DFT results

| Compound | Space group | System | Method | Remark | Magnetic moment [μB/atom] |
|---|---|---|---|---|---|
| BaMn(PO4)F2 | P21/c | - | r2SCAN+U | - | 0.0 |
| Y₂MnIr₃P₄ | #115 | - | r²SCAN | - | 0.0 |
| Sr₃CuFe₂O₈ | #25 | - | r2SCAN+U | - | 0.0 |
| LaAlS3 | Pnma | - | r2SCAN+rVV10 | - | 0.0 |
| Ag₃TcBr₆Cl₂ | #12 | - | r2SCAN+rVV10 | - | 0.0 |
| Mn₃CrSe₆ | #148 | - | r2SCAN+rVV10 | - | 1.5 |
| Zn₂FeTaO₆ | #11 | - | r2SCAN+U | - | 0.0 |
| ErCoC | P42/mmc | +1.6% uniaxial strain along [100], other dimensions held | r²SCAN | doubtful: the cells may be in different spin or electronic states, so their differences needn't come from the stated change | 1.3 |
| CaPtGeO6 | P-31c | - | r²SCAN | - | 0.0 |
| Fe₃GaAl₂ | #123 | under biaxial strain of -1.2% in the (001) plane | v2-sregTM | - | 0.3 |
| orthorhombic Y₂TiO₅ | - | - | HSE06 | - | 0.0 |
| CsFeUN₃ | #11 | - | r²SCAN | - | 0.0 |